Computed values

| Crystal | Symmetry | Theory | Lowest optical phonon frequency at Γ (imaginary shown as negative) [cm^-1] |
|---|---|---|---|
| Mn4Fe3Ni | P4/mmm | DFT-PBEsol | 123.4 |
| SrSn2Ge2 | P-3m1 | WC | 69.34 |